Simulation summary

Crystal, Symmetry, Case, Functional, Remark, Result
SrZrRh, P4/nmm, -, DFT-r2SCAN, -, elastic constant C11 105 GPa; elastic constant C12 53.9 GPa; elastic constant C13 37.0 GPa; elastic constant C33 37.6 GPa; elastic constant C44 13.0 GPa; elastic constant C66 33.3 GPa
Zr₄Sb₂AsP, P-3m1, -, DFT-r2SCAN, -, elastic constant C11 173 GPa; elastic constant C12 76.3 GPa; elastic constant C13 90.0 GPa; elastic constant C33 196 GPa; elastic constant C44 109 GPa; elastic constant C14 -3.5 GPa
HgSnS, P3m1, -, HSE06 with spin–orbit coupling, -, "S_a (undoped, 300 K) -1028 μV/K; S_a (undoped, 600 K) -566 μV/K; S_a (undoped, 900 K) -412 μV/K; thermoelectric power of the undoped crystal parallel to the c axis at 300 K 492 μV/K; thermoelectric power of the undoped crystal parallel to the c axis at 600 K 260 μV/K; thermoelectric power of the undoped crystal parallel to the c axis at 900 K 179 μV/K"
La2Sr2S3OCl2, Pm, -, DFT-PBEsol, without LO-TO splitting, maximum zone-center phonon frequency (no LO-TO splitting) 408 cm-1
CaCd₂Sb₂, P-3m1, under 2 GPa, DFT-PBEsol, -, lowest optical phonon frequency at Γ (imaginary shown as negative) 49.30 cm-1
β-Sr₂SiO₄, P2₁/c, "Mg_Si center, 1 out of 4", SevenNet-0 (machine-learned potential), -, substitution energy 6.78 eV
Na2PtPaO6, R-3, -, DFT-r2SCAN, -, Pt–O nearest-neighbor distance 1.96 angstrom; Pa–O nearest-neighbor distance 2.15 angstrom; Na–O nearest-neighbor distance 2.40 angstrom
alpha-ZnSO₄(1 1 0), -, "O-terminated, with O beneath, from the bulk band edges", DFT-r2SCAN, -, surface ionization potential (IP) 8.42 eV
SrCa2US6, R3, -, r²SCAN+rVV10 shifted to the HSE06 gap, -, calculated absorption threshold measured from the band-gap energy 0.07 eV; energy at which direct absorption first reaches 10 per micrometre 2.92 eV; direct contribution to the absorption coefficient at 589 nm 0.00 per μm; ideal solar cell efficiency for a 0.5 μm thick absorber with direct absorption only 9.2 %
Cu₂ZrF₈, I222, -, DFT-r2SCAN, -, energy above hull (E_hull) 38 meV atom⁻¹; atomisation energy per atom 4.67 eV/atom; crystallographic density D_x 4.44 g/cm³
Sc₃InGaN₅, Imm2, -, DFT-PBEsol, -, V/N 11.1 Å³ per atom
Cs₂CaCrBr₆, C2/m, -, r²SCAN+U+rVV10, -, formation energy from the elements -1.84 eV/atom
Sn₂Hg₂Se₃Te, R3m, -, OFR2, doubtful: it includes the strain energy of another functional's geometry, formation energy from the elements -0.19 eV/atom
SnMoS₄, Cm, +3% (100) biaxial strain, r²SCAN+rVV10, doubtful: this method may have relaxed the cell to another structure than the given one, lowest optical phonon frequency at Γ (imaginary shown as negative) 64.00 cm-1
PtV2Se6, C2/m, -, r²SCAN+rVV10, -, Pt–Se nearest-neighbor distance 2.44 angstrom; V–Se nearest-neighbor distance 2.50 angstrom
RaPo, Fm-3m, temperature: 300, Boltzmann equation in r²SCAN, -, "average lattice thermal conductivity at 300 K (r2SCAN) 5.04 W m-1 K-1; lowest directional κ_L at 300 K (r2SCAN, phonon BTE) 5.04 W m-1 K-1; κ_L anisotropy (max/min) at 300 K from the r²SCAN phonon BTE 1.00; r2SCAN Boltzmann-equation mean phonon linewidth relative to frequency at 300 K 1.10 %; proportion of κ_L due to wave-like phonon tunnelling at 300 K (Boltzmann equation, r2SCAN) 1.00 %"